Formula & Symmetry & Theory & Result \\
\hline
Ba2InTe4 & P21/m & PET-OMAD-S (machine-learned potential) & unit cell volume (14 atoms) 513.2 Å³; volume per atom 36.66 Å³ \\
BaNaAs & #189 & MS-B86bl & unit cell volume (9 atoms) 280.2 Å³ \\
RuCo$_2$HfB & #123 & r²SCAN & unit cell volume (Z = 1) 61.10 Å³ \\
Zr$_3$TeSe$_2$ & #155 & optPBE-vdW & unit cell volume (hexagonal axes, Z = 3) 395.1 Å³ \\
Co$_2$W$_2$BAs & #31 & MACE-MPA-0 (machine-learned potential) & unit cell volume (12 atoms) 140.3 Å³; volume per atom 11.69 Å³ \\
Cd$_2$Pb$_2$S$_3$Se & #166 & r²SCAN & unit cell volume (hexagonal axes) 575.5 Å³; number of formula units Z 3 \\
ZnCdHg2SeTe3 & Pmm2 & PET-OMat-S (machine-learned potential) & unit cell volume 265.3 Å³; number of formula units Z 1 \\
Pb4SSeTe2 & No. 99 & PET-OMAD-S (machine-learned potential) & unit cell volume 242.9 Å³; number of atoms in the cell 8; volume per atom 30.36 Å³ \\
Cr$_{15}$AcSr$_{15}$AtO$_{64}$ & #1 & GGA-PBEsol & unit cell volume (Z = 1) 1328 Å³; volume per atom 13.83 Å³ \\
YNaO$_2$ & #166 & LAK & unit cell volume (hexagonal axes, Z = 3) 167.4 Å³ \\
Ta$_2$TiSb & #40 & r²SCAN & unit cell volume (16 atoms) 289.0 Å³ \\
Ti$_3$ZrSi$_4$O$_{16}$ & #5 & r²SCAN & unit cell volume 438.2 Å³; number of formula units Z 2 \\